Computed values

r2SCAN with HSE06 band edges predicts that an oxygen monovacancy in HfNb3O6 (R-3) (18f site at (0.02, 0.2, 0.67), most favorable growth conditions for the defect) (remark: further charges may be stable) has a defect formation energy of the +2 charge state for EF at the valence band edge of 2.29 eV, a defect formation energy of the 0 charge state for EF at the valence band edge of 1.94 eV, a defect formation energy of the -1 charge state for EF at the valence band edge of 3.40 eV and a defect formation energy of the -2 charge state for EF at the valence band edge of 5.19 eV.
r2SCAN+rVV10 with HSE06 band edges predicts that fluorine at the tellurium position in Ga2GeTe (I-42d) (in the growth limit that most favours this defect) has a defect formation energy of the +1 charge state for EF at the valence band edge of 1.62 eV, a defect formation energy of the 0 charge state for EF at the valence band edge of 2.33 eV and a defect formation energy of the -1 charge state for EF at the valence band edge of 2.57 eV.
r2SCAN with HSE06 band edges gives a potassium monovacancy in K2Sn(NH2)6 (R-3) (atomic chemical potentials pinned by the products of host decomposition) (remark: further charges may be stable) a defect formation energy of the 0 charge state for EF at the valence band edge of 2.41 eV and a defect formation energy of the -1 charge state for EF at the valence band edge of 4.17 eV.
r2SCAN with HSE06 band edges predicts that fluorine at the oxygen position in SrO2 (Pnma) (4c position, (x, y, z) = (0.37, 0.25, 0.57), μi fixed by equilibrium with the crystal's decomposition products) (remark: further charges may be stable) has a defect formation energy of the 0 charge state for EF at the valence band edge of 0.75 eV and a defect formation energy of the -1 charge state for EF at the valence band edge of 2.37 eV.